| compound | symmetry | system | method | remark | result |
|---|---|---|---|---|---|
| MnInBr₃ | Pnma | - | HSE06 | - | max abs(m) in Mn atomic spheres 4.52 μB |
| α-alumina | - | germanium at the aluminum position | PBE0 | - | transition level ε(1+/1−) measured from the VBM 5.98 eV |
| indium disilicate | P2₁/m | +1.5% uniaxial strain along [100], other dimensions held | PBEsol | doubtful | directionally averaged hole effective mass (harmonic mean) 3.631 m0 |
| Ca₂MgAs₂ | Cmc2₁ | - | r2SCAN+rVV10 | - | mean vibrational wavenumber of the Ca sublattice 167 1/cm; mean vibrational wavenumber of the Mg sublattice 253 1/cm; mean vibrational wavenumber of the As sublattice 142 1/cm |
| CoNiPt4 | P4/mmm | - | r2SCAN | - | imaginary part of the interband dielectric function at 0.5 eV 87; imaginary part of the interband dielectric function at 0.75 eV 55; imaginary part of the interband dielectric function at 1 eV 48; imaginary part of the interband dielectric function at 1.25 eV 40; imaginary part of the interband dielectric function at 1.5 eV 32; imaginary part of the interband dielectric function at 2 eV 23 |
| calcium phosphide | C2/m | electrons | HSE06 with spin–orbit coupling | - | Seebeck coefficient at 600 K and a carrier concentration of 1e+18 cm⁻³ -731 μV K⁻¹; Seebeck coefficient at 600 K and a carrier concentration of 1e+19 cm⁻³ -533 μV K⁻¹; Seebeck coefficient at 600 K and a carrier concentration of 1e+20 cm⁻³ -336 μV K⁻¹; Seebeck coefficient at 600 K and a carrier concentration of 1e+21 cm⁻³ -149 μV K⁻¹ |
| amorphous Y33Ti28Si20Ta19 oxide | - | - | r2SCAN+rVV10 | a learned potential made the glass | volumetric mass density 5.022 g/cm^3; elastic modulus 96.740 GPa; cation coordination number (mean) 5.673; mean bond distance 2.053 Å; ΔE_form -3.371 eV atom⁻¹ |
| Ca₂TiO₄ | Pnma | vanadium at the titanium position | r2SCAN with HSE06 band edges | - | emission linewidth at 300 K for hole capture by the 0 charge state 0.73 eV |
| MgBi₂ | P4/nmm | - | r2SCAN+rVV10 | - | imaginary part of the interband dielectric function at 3 eV 19; imaginary part of the interband dielectric function at 5 eV 4.7 |
| HgCdTe2 | Pmn21 | interstitial H, in the growth that favours it most | r2SCAN+rVV10 with HSE06 band edges | - | E_f(q = +1, EF = E_VBM) 1.05 eV; E_f(q = 0, EF = E_VBM) 1.77 eV; E_f(q = -1, EF = E_VBM) 2.74 eV |
| Zr₃Rh₂Pd | P4/mmm | - | r2SCAN | - | reflectance trough wavelength 460 nm; reflectivity at the bottom of the spectral dip 30 % |
| CaZnSn | P6₃/mmc | holes | HSE06 with spin–orbit coupling | - | Seebeck coefficient at 600 K and a carrier concentration of 1e+18 cm⁻³ -55 μV K⁻¹; Seebeck coefficient at 600 K and a carrier concentration of 1e+19 cm⁻³ -53 μV K⁻¹; Seebeck coefficient at 600 K and a carrier concentration of 1e+20 cm⁻³ -33 μV K⁻¹; Seebeck coefficient at 600 K and a carrier concentration of 1e+21 cm⁻³ 46 μV K⁻¹ |
| C3H5N7O2 | Cc | - | r2SCAN+rVV10 | - | number of electrons in occupied 2p states per C atom 2.2; centroid of the occupied C 2p PDOS (E_VBM = 0) -6.02 eV; number of electrons in occupied 1s states per H atom 0.5; centroid of the occupied H 1s PDOS (E_VBM = 0) -7.55 eV; number of electrons in occupied 2p states per O atom 4.3; centroid of the occupied O 2p PDOS (E_VBM = 0) -4.27 eV |
| Bi₂MgS₄ | C2/m | - | r2SCAN shifted to the HSE06 gap | - | refractive index at 589 nm for light polarized nearly perpendicular to the ab plane 3.17; refractive index at 589 nm in a direction 9° from the a axis 3.25; nb(589 nm) 3.39 |
| Sn₂(OH)₂Cl₆·5H₂O | C2/c | - | r2SCAN+rVV10 | - | energy above hull (E_hull) 6 meV per atom; E_coh 3.52 eV atom⁻¹; ρ_calc 2.61 g/cm^3; E_form (SOC) -1.189 eV atom⁻¹ |
| Ta2RhAu | Pmmm | - | r2SCAN | - | hyperbolic bandwidth 0.00 eV; average imaginary part of the interband relative permittivity (800–2500 nm) 33 |